FeTc3O12 (iron technetium oxide) in R3c, rhombohedral by r2SCAN → unit-cell volume (hexagonal axes, Z = 6) 1725 Å³
Nb5Cu intermetallic in Cmmm, orthorhombic by r2SCAN → unit-cell volume (Z = 2) 203.9 Å³